Simulation summary

According to DFT-r2SCAN, Ce3Tl5 [#63] has an energy above hull of 0.0 meV/atom, a cohesive energy of 3.24 eV/atom, a states at Fermi level of 0.70 per eV per atom, an unenhanced Sommerfeld coefficient of 13.20 mJ/(mol K²), a density of 10.23 g/cm³ and a formation energy with spin-orbit coupling of -0.497 eV/atom.
At the r2SCAN+rVV10 level, amorphous Sb24Ge23In15Te38 (remark: a learned potential made the glass) shows a vibrational entropy at 300 K of 5.65 k_B per atom and a zero-point energy of 19.6 meV/atom.
At the r2SCAN+U level, Ba2FeCmO6 [Fm-3m] shows an energy above hull of 0.0 meV/atom, a states at Fermi level of 0.18 per eV per atom, an unenhanced Sommerfeld coefficient of 0.52 ×10⁻⁴ k_B/K per atom, a density of 7.77 g/cm³, a net moment of 10 μB per formula unit and a formation energy with spin-orbit coupling of -2.710 eV/atom.
At the DFT-r2SCAN level, La6Fe [#62] shows an energy above hull of 102 meV/atom, a cohesive energy of 3.93 eV/atom, a states at Fermi level of 0.95 per eV per atom, an unenhanced Sommerfeld coefficient of 15.61 mJ/(mol K²) and a density of 5.99 g/cm³.